GaZnAgS$_{3}$ (space group Cm) was studied in r2SCAN+rVV10, where its largest acousto-optic figure of merit for longitudinal sound equals 5.76 10⁻¹⁵ s³/kg, its largest Brillouin figure n⁷p²/ρv equals 257 10⁻⁹ m² s/kg, its change of the mean refractive index with pressure equals 0.83 10⁻³ per GPa and its largest stress-optic coefficient equals 32.2 per TPa. CuCaSF (space group P4/nmm) was studied in r2SCAN+rVV10, where its largest acousto-optic figure of merit for longitudinal sound equals 1.79 10⁻¹⁵ s³/kg, its largest Brillouin figure n⁷p²/ρv equals 146 10⁻⁹ m² s/kg, its change of the mean refractive index with pressure equals 2.60 10⁻³ per GPa and its largest stress-optic coefficient equals 10.5 per TPa.